DFT-r2SCAN predicts that intermetallic LiAg<sub>5</sub>Au<sub>4</sub> [Cmmm, No. 65] has a total magnetic moment of 0.00 μB per formula unit. r2SCAN+rVV10 predicts that lithium aluminum disulfide [P3m1, No. 156] has a total magnetic moment of 0.00 μB per formula unit. DFT-r2SCAN gives Li2ScPuSe4 [P2/m] a total magnetic moment of 5.00 μB per formula unit. HSE03 predicts that Ir2Ni5Pt7Ag2 [I-42m] (remark: doubtful; another spin order may be lower) has a total magnetic moment of 10.02 μB per formula unit.